Simulation summary

With r²SCAN, we obtain for amorphous Mo-Si (20 at.% Si, balance Mo) (remark: a learned potential made the glass; this method failed its lab check) a thermal conductivity at 300 K of 6.09 W m⁻¹ K⁻¹, a thermal conductivity due to electrons at 300 K of 5.37 W m⁻¹ K⁻¹ and a lattice component of the thermal conductivity at 300 K of 0.72 W m⁻¹ K⁻¹.